According to r2SCAN+SOC, GeSeS [Pmm2, #25] (remark: The undoped crystal's own electrons and holes change the coefficient by 10 μV/K or more up to 10¹⁸ per cm³ at 300 K, up to 10¹⁹ at 600 K and up to 10²⁰ at 900 K, and the second set's often at heavier doping and lower temperature too. Those values, of which some even have their sign reversed, hang on the gap, and on giving electrons and holes the same relaxation time. r2SCAN usually makes a gap too narrow. HSE06 gives these bands a gap of 0.92 eV) has an intrinsic Seebeck coefficient along the a axis at 600 K of 37 uV/K, an intrinsic Seebeck coefficient along the a axis at 900 K of 52 uV/K, a Seebeck coefficient Sb of the undoped material at 300 K of -296 uV/K, a Seebeck coefficient Sb of the undoped material at 600 K of -222 uV/K and a Seebeck coefficient Sb of the undoped material at 900 K of -214 uV/K.

At the r2SCAN+rVV10 level, KPbSnBr5 [C2/c, #15] shows a ΔE_hull of 77 meV/atom, a cohesive energy per atom of 3.01 eV per atom, a theoretical density of 4.31 g/cm3 and a ΔEf with SOC of -1.110 eV per atom.

According to HSE06+SOC, holes in InGeTe3 [R-3, #148] has a S (300 K, doping 1e+18 cm⁻³) of 418 uV/K, a S (300 K, doping 1e+19 cm⁻³) of 229 uV/K, a S (300 K, doping 1e+20 cm⁻³) of 98 uV/K and a S (300 K, doping 1e+21 cm⁻³) of 49 uV/K.

According to r2SCAN+rVV10, TiBi [P4/nmm] has an Im ε_inter at ħω = 0.5 eV of 26, an Im ε_inter at ħω = 0.75 eV of 21, an Im ε_inter at ħω = 1 eV of 16, an Im ε_inter at ħω = 1.25 eV of 18, an Im ε_inter at ħω = 1.5 eV of 22 and an Im ε_inter at ħω = 2 eV of 15.